With DFT-HSE06, we obtain for the (11-20) surface of SrMnF6 (R-3m) (ending in 2 F over SrMnF2, from the bulk band edges) a surface electron affinity χ of 5.66 eV. Calculations on a (112̄0) slab of calciotantite (CaTa₄O₁₁) (terminated by 2 O over a half-occupied layer of O, 2 Ta, 2 O, Ta and 2 O, from the bulk band edges) with DFT-HSE06 yield a surface electron affinity χ of 3.77 eV. With r2SCAN+rVV10, we obtain for the (001) Cu1 P15 surface (P1̄, no. 2) (terminated by P over 2 P, from the bulk band edges) a surface electron affinity χ of 4.05 eV. With DFT-HSE06, we obtain for the (100) Ge1 Ni4 O8 Ti1 surface (F4̄3m, no. 216) (terminated by a half-occupied layer of Ni₂O₄ over Ge, from the bulk band edges) a surface electron affinity χ of 3.93 eV. Calculations on the (101) ordered Mg₀.₅Cd₀.₅SiAs₂ surface (I4̄, no. 82) (terminated by a half-occupied layer of As over Cd, from the bulk band edges) with DFT-r2SCAN yield a surface electron affinity χ of 3.39 eV. Calculations on the (100) surface of PbSn4S5 (I4) (18.3 Å film) with DFT-r2SCAN yield a surface electron affinity χ of 3.34 eV. Calculations on the (110) Co1 H6 Rb3 surface (Fm3̄m, no. 225) (t_film = 11.9 Å) with DFT-PBEsol yield a surface electron affinity χ of 1.45 eV. Calculations on the (010) Ba1 Mo1 O6 Se1 surface (P2₁/c, no. 14) (terminated by a half-occupied layer of O over O, Mo, a half-occupied layer of O and Se, from the bulk band edges) with DFT-HSE06 yield a surface electron affinity χ of 4.23 eV. With SCAN+rVV10, we obtain for the (010) Cu2 S3 Se1 Si1 Zn1 surface (Cm, no. 8) (t_film = 14.8 Å) a surface electron affinity χ of 3.99 eV. With vdW-DF2, we obtain for the (100) Cd1 K2 S4 Sn1 surface (I4̄, no. 82) (t_film = 10.9 Å) a surface electron affinity χ of 4.30 eV. With DFT-HSE06, we obtain for a (112̄0) slab of potassium bismuth sulfide (KBiS₂) (P3̄m1, no. 164) (t_film = 8.1 Å) a surface electron affinity χ of 2.30 eV. Calculations on the (100) Ag2 Al1 B1 O4 surface (I4̄, no. 82) (t_film = 12.0 Å) with DFT-PBEsol yield a surface electron affinity χ of 4.68 eV. With DFT-r2SCAN, we obtain for the (101̄1) Fe3 Ge2 V2 surface (R3m, no. 160) (terminated by Ge over Fe, V, Fe, Ge and Fe, from the bulk band edges) a surface electron affinity χ of 4.25 eV. With DFT-r2SCAN, we obtain for the (010) ordered Cd₀.₇₅Zn₀.₂₅S₀.₇₅Se₀.₂₅ surface (Cm, no. 8) (t_film = 6.1 Å) a surface electron affinity χ of 3.79 eV. With DFT-r2SCAN, we obtain for the (112̄0) rhombohedral perovskite barium cerate surface (t_film = 12.5 Å) a surface electron affinity χ of 2.91 eV. Calculations on the (001) Ca1 F2 N2 surface (C2/m, no. 12) (terminated by F over Ca, from the bulk band edges) with DFT-HSE06 yield a surface electron affinity χ of 1.85 eV. Calculations on a (100) slab of potassium cuprate(III) (KCuO₂) (Cmcm, no. 63) (t_film = 11.2 Å) with HSEsol yield a surface electron affinity χ of 2.81 eV. With DFT-r2SCAN, we obtain for a (010) slab of aluminum tetraoxycarbide (Al₄CO₄) (Cmc2₁, no. 36) (terminated by O (out of CO) over C (out of CO) and 2 Al, from the bulk band edges) a surface electron affinity χ of 3.14 eV. With DFT-HSE06, we obtain for the (110) surface of Ba2ZnBi2 (Ibam) (ending in Ba over Bi, from the bulk band edges) a surface electron affinity χ of 2.06 eV. With DFT-HSE06, we obtain for the (011̄2) calcite-type manganese carbonate surface (terminated by a half-occupied layer of CO over O, from the bulk band edges) a surface electron affinity χ of 2.39 eV. Calculations on the (102) C1 Mg4 N4 surface (Pnma, no. 62) (terminated by N (out of MgCN₅) over C (out of MgC), Mg (out of MgC), Mg, MgN, MgCN₄ (out of MgCN₅) and 2 N, from the bulk band edges) with DFT-HSE06 yield a surface electron affinity χ of 1.59 eV. With DFT-HSE06, we obtain for the (001) Ga1 In1 Se3 Te1 Zn1 surface (P1, no. 1) (terminated by a half-occupied layer of Te over Ga, from the bulk band edges) a surface electron affinity χ of 4.13 eV. Calculations on the (001) Li4 N6 Si2 Sr3 surface (C2/m, no. 12) (terminated by a half-occupied layer of Sr over 2 Li, from the bulk band edges) with DFT-r2SCAN yield a surface electron affinity χ of -0.47 eV. Calculations on the (113̄) Cu1 Fe1 O6 Y2 surface (P2₁/c, no. 14) (terminated by O over 3 O, from the bulk band edges) with r2SCAN+U yield a surface electron affinity χ of 5.40 eV. Calculations on the (210) luzonite-type In₀.₇₅Ga₀.₂₅As surface (P4̄3m, no. 215) (terminated by As over InGa, from the bulk band edges) with r2SCAN+rVV10 yield a surface electron affinity χ of 4.62 eV. With r2SCAN+rVV10, we obtain for the (001) B1 K3 S3 surface (P2₁/c, no. 14) (terminated by K over KS, from the bulk band edges) a surface electron affinity χ of 1.06 eV. Calculations on the (100) Hg1 Na1 P1 S4 surface (I4̄, no. 82) (t_film = 15.9 Å) with DFT (LDA) (remark: doubtful: the cells may differ in a second way, such as a distortion that only some of them made, so their differences needn't come from the stated change) yield a surface electron affinity χ of 3.35 eV. With TM, we obtain for the (112̄0) As2 Ga5 N2 Sb1 surface (R3m, no. 160) (t_film = 3.7 Å) a surface electron affinity χ of 3.60 eV. Calculations on the (10-1) surface of BaAg2GeSeS3 (P1) (ending in half a plane of Ba over S, from the bulk band edges) with r2SCAN+rVV10 yield a surface electron affinity χ of 2.18 eV. With DFT-r2SCAN, we obtain for the (010) surface of Ag2CdZn3Ga2S8 (P1) (ending in S over Ag, from the bulk band edges) a surface electron affinity χ of 4.26 eV. Calculations on the (100) surface of RaAg2SnSe4 (I222) (10.5 Å film) with BEEF-vdW (remark: doubtful: the cells may differ in a second way, such as a distortion that only some of them made, so their differences needn't come from the stated change) yield a surface electron affinity χ of 4.61 eV. With r2SCAN+rVV10, we obtain for the (101̄4) Sb2 Sn1 Te4 surface (R3̄m, no. 166) (terminated by a half-occupied layer of Sn over Te, from the bulk band edges) a surface electron affinity χ of 4.14 eV.